Calculated properties

## monoclinic C11H15NO4 (space group #4)
r2SCAN+rVV10 results
electron band mass: 13.00 m_e

## orthorhombic CaPtH4 (space group #71)
DFT-LDA results
electron band mass: 0.23 m_e

## orthorhombic BaSr3O3 (space group #44), biaxially strained by +1% in the (001) plane
DFT (PBEsol) results
remark: doubtful: the gap is so narrow that the bands may be inverted
electron band mass: 0.24 m_e

## MgCd5S3Se3 (space group P3m1)
DFT (PBEsol) results
electron band mass: 0.11 m_e